Simulation summary

1. Ba2LaGaO5 (Ima2): r²SCAN unit cell volume (Z = 4) 585.7 Å³
2. Au (Im-3m): GGA-PBE unit cell volume (2 atoms) 36.07 Å³
3. Cu3Ga3Te4Se2 (C2): r2SCAN+rVV10 unit cell volume (48 atoms) 1202 Å³
4. Ag₁₅ZnSiP₁₅N₃₂ (I-4, tetragonal): GGA-PBEsol unit cell volume (128 atoms) 1390 Å³
5. NiAu₄Cu (P4/mmm, tetragonal): EAM (force field) unit cell volume (6 atoms) 91.04 Å³
6. sodium tetrahydridogallate (NaGaH₄) (Cmcm, orthorhombic): r²SCAN unit cell volume (Z = 4) 312.0 Å³
7. lead(II) metasilicate (PbSiO₃) (Pm-3m, cubic): rMS-RPBEl unit cell volume (5 atoms) 52.20 Å³
8. ZrNb₂Si₂C₅ (P3m1, trigonal): MS-PBEl unit cell volume 131.0 Å³, number of formula units Z 1
9. AgRh₃Ni₅ (Fmm2, orthorhombic): r²SCAN unit cell volume 452.9 Å³, number of formula units Z 4
10. diniobium pentoxide (Nb₂O₅) (C2/c, monoclinic): r²SCAN unit cell volume (Z = 4) 391.2 Å³
11. ZnRhF₆ (P-3, trigonal): GGA-PBEsol unit cell volume (Z = 3) 291.9 Å³
12. PbSe2 (Pa-3): BEEF-vdW unit cell volume 396.7 Å³, number of atoms in the cell 12, volume per atom 33.06 Å³
13. Ti5Cu (Cmmm): PET-OMAD-S (machine-learned potential) (remark: doubtful: it relaxed to a cell whose proportions differ from the given one's by over 8%) unit cell volume 187.2 Å³, number of formula units Z 2
14. CaSrTi₂O₆ (P4mm, tetragonal): WC unit cell volume 116.9 Å³, number of formula units Z 1, volume per atom 11.69 Å³
15. VSe (Cmcm): MACE-MPA-0 (machine-learned potential) (remark: doubtful) unit cell volume 143.4 Å³, number of formula units Z 4
16. h-scandium(III) nitride (P6₃/mmc, hexagonal): GGA-PBEsol unit cell volume (4 atoms) 52.53 Å³